First-principles data

1. Ca2(BO3)Cl (space group P21/c): DFT-r2SCAN energy separation between the two highest valence bands 0.00 eV
2. RbNaMgCl4 (space group P21/m): r2SCAN+rVV10 energy separation between the two highest valence bands 0.00 eV
3. C12H22CdN4O14 (space group P-1): r2SCAN+rVV10 energy separation between the two highest valence bands 0.09 eV
4. Ga3Te3I (space group Pnma): r2SCAN+rVV10 energy separation between the two highest valence bands 0.00 eV
5. K3Ga3As4 (space group Pnna): r2SCAN+rVV10 energy separation between the two highest valence bands 0.00 eV
6. AuI (gold(I) iodide) (space group P42/ncm): r2SCAN+rVV10 energy separation between the two highest valence bands 0.00 eV
7. Cs2HfCl6 (space group Fm-3m): r2SCAN+rVV10 energy separation between the two highest valence bands 0.00 eV
8. TlSmSe2 (space group R-3m): r2SCAN+rVV10 energy separation between the two highest valence bands 1.03 eV
9. AlSiPo (space group R-3m): r2SCAN+rVV10 energy separation between the two highest valence bands 0.57 eV
10. BiCl3 (space group Pnma): r2SCAN+rVV10 energy separation between the two highest valence bands 0.00 eV
11. CaAlAtO6 (space group P-31c): DFT-r2SCAN energy separation between the two highest valence bands 0.00 eV
12. Sb(CH3)(N3)2 (space group P-1): r2SCAN+rVV10 energy separation between the two highest valence bands 0.58 eV
13. Ca3LaP3 (space group P213): DFT-r2SCAN energy separation between the two highest valence bands 0.00 eV
14. Ba10LaBi9O30 (space group P-1): DFT-r2SCAN energy separation between the two highest valence bands 0.01 eV
15. HgCd4F10 (space group R-3m): DFT-r2SCAN energy separation between the two highest valence bands 0.00 eV
16. Sr2P4O12·6H2O (space group P-1): DFT-r2SCAN energy separation between the two highest valence bands 0.01 eV